Computed values

| Compound | Symmetry | Case | Method | Remark | Result |
|---|---|---|---|---|---|
| MgHfO3 | R3c | - | r2SCAN | - | energy above hull 32 meV/atom; cohesive energy 6.76 eV/atom; density 7.33 g/cm³; formation energy with spin-orbit coupling -3.436 eV/atom |
| Sr₂RbIO₆ | R-3 | - | r2SCAN | - | mean electron effective mass 0.59 electron masses |
| ordered Ba₀.₇₅Ca₀.₂₅ | I4/mmm | at the lattice parameters of Ba₃Sr | PBEsol | doubtful | resistivity at 300 K 111.5 μΩ cm |
| ZnRuFe₂N | P4/mmm | - | r2SCAN | - | absorption of a small sphere in water (400 to 700 nm) 15 μm²/μm³; absorption of a small sphere in water (700 to 1350 nm) 4.6 μm²/μm³ |
| CuZr₂Ge₄ | Amm2 | - | r2SCAN | - | formation energy -0.34 eV per atom |
| Ti₃Pd₅–F-terminated diamond (110) interface | - | - | r2SCAN | - | interface energy -3.16 J/m² |
| AlTlSiO₄ | Pnma | fluorine atom occupying an oxygen lattice site, 4c position, (x, y, z) = (0.01, 0.25, 0.56) | HSE06 | - | transition level above valence band (+1/0) 4.78 eV; transition level below conduction band (+1/0) 0.04 eV |
| MgTa2O6 | P42/mnm | Ge substituting for Mg, 1 in 4 | r2SCAN+rVV10 | - | substitution energy 5.41 eV |
| amorphous 55ZnO–26SiO₂–19SnO₂ (mol%) | - | - | r2SCAN+rVV10 | a learned potential made the glass | density 4.858 g/cm³; Young's modulus 87.705 GPa; mean coordination of the cations 4.530; mean bond length 1.929 Å; formation energy -2.049 eV/atom |
| AlZn₂AcSi | Imm2 | - | r2SCAN | - | plasma frequency 3.42 eV; rms Fermi velocity 6.20 ×10⁵ m/s; resistivity times mean free path 27.6 ×10⁻¹⁶ Ω m²; lowest plasma frequency 2.38 eV; highest plasma frequency 3.92 eV; resistivity times mean free path along best axis 21.6 ×10⁻¹⁶ Ω m² |
| PtPdLaSi₂ | P4/nmm | - | r2SCAN | - | width of hyperbolic range 0.00 eV; mean interband ε2 from 800 to 2500 nm 33 |
| Hf₄N₃ | R3m | (10-17) facet | r2SCAN | - | surface energy 1.87 J/m² |